DFT results

Formula	Symmetry	Method	Result
InAl2AsPSb	C2	PET-MAD-S 1.6 (machine-learned potential)	cell volume V 617.5 Å³; number of atoms in the cell 24
NiPd5Ag2	No. 10	PET-OMat-S (machine-learned potential)	cell volume V 122.8 Å³; number of atoms in the cell 8
PtS2	No. 205	GFN1-xTB (tight binding)	cell volume V 213.5 Å³; number of atoms in the cell 12
Sr2Ir	No. 225	MACE-MPA-0 (machine-learned potential)	cell volume V (12 atoms) 392.8 Å³
Sr5BiNi2O10	No. 139	r2SCAN+U	cell volume V 498.6 Å³; number of formula units Z 2
TiZrZn2	No. 123	HSE06 hybrid DFT	cell volume V 67.50 Å³; number of formula units Z 1
BaSrTi2O6	I4mm	optB88-vdW	cell volume V 253.5 Å³; number of atoms in the cell 20; volume per atom 12.68 Å³
FeCo5Ga6	No. 71	MACE-MPA-0 (machine-learned potential)	cell volume V 287.7 Å³; number of formula units Z 2; volume per atom 11.99 Å³
B2NAs	No. 160	PET-MAD-S 1.6 (machine-learned potential)	cell volume V (hexagonal axes, 12 atoms) 117.4 Å³
NbPt2	No. 71	vdW-DF2	cell volume V 105.0 Å³; number of formula units Z 2
RbMoO2F3	No. 74	r2SCAN meta-GGA	cell volume V 472.1 Å³; number of atoms in the cell 28; volume per atom 16.86 Å³
SrNbNO2	No. 46	HSE06 hybrid DFT	cell volume V 260.7 Å³; number of formula units Z 4
Ga7P2As4Sb	No. 160	PET-OMAD-S (machine-learned potential)	cell volume V (hexagonal axes) 953.1 Å³; number of atoms in the cell 42
HgSiF6	No. 148	r2SCAN+rVV10	cell volume V (hexagonal axes, Z = 3) 287.5 Å³; volume per atom 11.98 Å³
In5AlAs6	P3m1	PET-OMAD-S (machine-learned potential)	cell volume V (Z = 1) 328.1 Å³; volume per atom 27.34 Å³
Ba2Ga2O5	No. 74	r2SCAN meta-GGA	cell volume V 519.8 Å³; number of formula units Z 4; volume per atom 14.44 Å³